First-principles data

Q: What does r2SCAN + spin-orbit coupling give for SnNi7 [P-6m2, no. 187]?
A: The theoretical limit of the magnetic energy product (BH)_max is 43 kJ/m³ and the total spin magnetisation (μ₀M_spin) is 0.46 T.

Task: estimate the r2SCAN + spin-orbit coupling result for Mn2YSe4 [Cmcm, no. 63].
Answer: theoretical limit of the magnetic energy product (BH)_max 85 kJ/m³ and total spin magnetisation (μ₀M_spin) 0.68 T